r2SCAN predicts that Ba2ScAsO6 (space group Fm-3m) has a cell volume V of 512.8 Å³, a number of atoms in the cell of 40 and a volume per atom of 12.82 Å³.
PBEsol predicts that Ti4ZnC2P (space group P-6m2, #187) has a cell volume V of 102.7 Å³, a number of atoms in the cell of 8 and a volume per atom of 12.84 Å³.
PBE predicts that TiTaCSi (space group P4/mmm) has a volume of the unit cell (Z = 1) of 55.90 Å³.
PBEsol predicts that B2 ScPt has a unit cell volume (Z = 1) of 34.60 Å³.
PET-OMAD-S (machine-learned potential) predicts that SrSi (space group Cmcm, #63) has a unit cell volume (8 atoms) of 213.8 Å³.
r2SCAN+D3(BJ) gives Bi2Br4ICl (space group Cm, #8) a conventional cell volume of 585.9 Å³, a number of formula units Z of 2 and a volume per atom of 36.62 Å³.
PBEsol gives Fe3Al2Si3 (space group P-1) a cell volume (Z = 2) of 191.1 Å³.
r2SCAN gives NaBiO2 (space group C2/c, #15) a cell volume of 248.3 Å³ and a number of atoms in the cell of 16.
LDA predicts that RuPtP (space group F-43m, #216) has a unit cell volume of 169.4 Å³, a number of formula units Z of 4 and a volume per atom of 14.12 Å³.
r2SCAN+D3(BJ) gives MgTe (space group P-3m1) a unit-cell volume (Z = 2) of 131.0 Å³ and a volume per atom of 32.76 Å³.
vdW-DF-cx predicts that face-centered cubic Pt has a volume of the conventional unit cell of 60.81 Å³ and a number of atoms in the cell of 4.
r2SCAN gives Cr4Ni15Ga (space group P4/mmm, #123) a unit cell volume (20 atoms) of 219.6 Å³.
PBE predicts that Li2Pd3Ni3 (space group Pbam, #55) has a cell volume of 202.6 Å³ and a number of atoms in the cell of 16.
rev-vdW-DF2 gives AgH4WNTe4 (space group I-4, #82) a unit-cell volume of 471.7 Å³ and a number of atoms in the cell of 22.
r2SCAN gives Th2SiS (space group R-3m, #166) a conventional cell volume (hexagonal axes, 12 atoms) of 309.1 Å³.
r2SCAN gives Zr4C3N (space group Pm-3m) a cell volume of 102.5 Å³ and a number of formula units Z of 1.